{"formula": "Si", "sg": "Ia-3", "xc": "MS0", "unit cell volume (16 atoms) [Å³]": 291.7}
{"formula": "HfSe3Zr", "sg": "C2/m, No. 12", "xc": "r2SCAN meta-GGA", "conventional cell volume [Å³]": 458.4, "number of formula units Z": 4, "volume per atom [Å³]": 22.92}
{"formula": "delafossite AlCuO2", "sg": "R-3m, No. 166", "xc": "HSE06 hybrid DFT", "unit cell volume (hexagonal axes, 12 atoms) [Å³]": 119.5, "volume per atom [Å³]": 9.960}
{"formula": "CsF4MgRb", "sg": "I4mm, No. 107", "xc": "r2SCAN+D3(BJ)", "cell volume V (Z = 2) [Å³]": 239.9, "volume per atom [Å³]": 17.14}
{"formula": "Ca2HfOS3", "sg": "Immm, No. 71", "xc": "MACE-MPA-0 (machine-learned potential)", "unit cell volume [Å³]": 291.6, "number of atoms in the cell": 14}
{"formula": "In2MgPt3", "sg": "P-3m1, No. 164", "xc": "GGA-PBEsol", "unit cell volume (Z = 1) [Å³]": 101.0}
{"formula": "ReOs", "sg": "P-6m2", "xc": "r2SCAN meta-GGA", "unit cell volume (2 atoms) [Å³]": 28.62}
{"formula": "AuBr6CuK2", "sg": "P21/c, No. 14", "xc": "r2SCAN+rVV10", "cell volume [Å³]": 584.6, "number of formula units Z": 2}
{"formula": "HfPt4Ta", "sg": "Amm2, No. 38", "xc": "r2SCAN meta-GGA", "unit cell volume (12 atoms) [Å³]": 198.8, "volume per atom [Å³]": 16.57}
{"formula": "Ge3Mo2SiTa4Zr2", "sg": "C2, No. 5", "xc": "PET-OMAD-S (machine-learned potential)", "unit cell volume [Å³]": 399.1, "number of formula units Z": 2}
{"formula": "Al2Mg3O6", "sg": "R3m, No. 160", "xc": "HSE06 hybrid DFT", "volume of the unit cell (hexagonal axes) [Å³]": 343.6, "number of formula units Z": 3, "volume per atom [Å³]": 10.41}
{"formula": "Nb3W3PtAl", "sg": "R3", "xc": "GGA-PBEsol", "unit cell volume (hexagonal axes) [Å³]": 386.2, "number of atoms in the cell": 24, "volume per atom [Å³]": 16.09}
{"formula": "As2GeS2Te2", "sg": "Imm2, No. 44", "xc": "GGA-PBE", "unit cell volume [Å³]": 382.9, "number of atoms in the cell": 14}
{"formula": "InAlSe2S", "sg": "P3m1", "xc": "r2SCAN+rVV10", "unit-cell volume (5 atoms) [Å³]": 120.1}
{"formula": "SnOS", "sg": "P213", "xc": "GGA-PBEsol", "unit cell volume (12 atoms) [Å³]": 188.0}
{"formula": "GeSSe", "sg": "P3m1", "xc": "PBE+D3", "conventional cell volume [Å³]": 64.87, "number of atoms in the cell": 3}
{"formula": "C5MoZr4", "sg": "R-3m, No. 166", "xc": "PET-OMAD-S (machine-learned potential)", "cell volume (hexagonal axes, 30 atoms) [Å³]": 362.7, "volume per atom [Å³]": 12.09}
{"formula": "CrMoO(PO4)", "sg": "C2/c", "xc": "r2SCAN+rVV10", "conventional cell volume (Z = 4) [Å³]": 373.8, "volume per atom [Å³]": 11.68}
{"formula": "Cu4MgTi", "sg": "F-43m, No. 216", "xc": "r2SCAN+SOC", "unit-cell volume (24 atoms) [Å³]": 324.8}
{"formula": "GeHfNa2O5", "sg": "P4/nmm, No. 129", "xc": "r2SCAN+rVV10", "volume of the conventional unit cell [Å³]": 235.4, "number of formula units Z": 2, "volume per atom [Å³]": 13.08}
{"formula": "CaCd2Sb2", "sg": "P-3m1, No. 164", "xc": "PET-OMat-S (machine-learned potential)", "volume of the unit cell [Å³]": 147.6, "number of atoms in the cell": 5, "volume per atom [Å³]": 29.51}
{"formula": "AsIn4NP2", "sg": "Pmm2, No. 25", "xc": "r2SCAN meta-GGA", "unit-cell volume (8 atoms) [Å³]": 187.1}
{"formula": "Pb29Se30Te", "sg": "P4/m, No. 83", "xc": "HSEsol", "conventional cell volume (60 atoms) [Å³]": 1694}
{"formula": "MgCd2Zn2S5", "sg": "R3m", "xc": "PET-MAD-S 1.6 (machine-learned potential)", "volume of the unit cell (hexagonal axes) [Å³]": 672.9, "number of formula units Z": 3, "volume per atom [Å³]": 22.43}
{"formula": "As4Mg", "sg": "P21/c, No. 14", "xc": "BEEF-vdW", "volume of the unit cell (10 atoms) [Å³]": 244.0, "volume per atom [Å³]": 24.40}
{"formula": "P2TiW", "sg": "Imm2, No. 44", "xc": "r2SCAN meta-GGA", "cell volume V [Å³]": 117.7, "number of atoms in the cell": 8, "volume per atom [Å³]": 14.71}
{"formula": "As3In4P", "sg": "C2/m, No. 12", "xc": "PET-OMat-S (machine-learned potential)", "unit cell volume [Å³]": 369.9, "number of formula units Z": 2, "volume per atom [Å³]": 23.12}
{"formula": "SiSn", "sg": "P63mc, No. 186", "xc": "GFN1-xTB (tight binding)", "volume of the unit cell [Å³]": 110.0, "number of formula units Z": 2}
{"formula": "CrCuO4", "sg": "P-1, No. 2", "xc": "r2SCAN+U+rVV10", "volume of the conventional unit cell (Z = 2) [Å³]": 166.6, "volume per atom [Å³]": 13.88}
{"formula": "MoReS4", "sg": "P-6m2, No. 187", "xc": "rev-vdW-DF2", "unit cell volume [Å³]": 106.0, "number of atoms in the cell": 6}
{"formula": "CaINSr", "sg": "P-3m1, No. 164", "xc": "MACE-MPA-0+D3(BJ) (machine-learned potential)", "unit-cell volume (Z = 2) [Å³]": 193.7}
{"formula": "CrCu3La2P4", "sg": "P-4m2, No. 115", "xc": "WC", "unit cell volume (10 atoms) [Å³]": 166.2}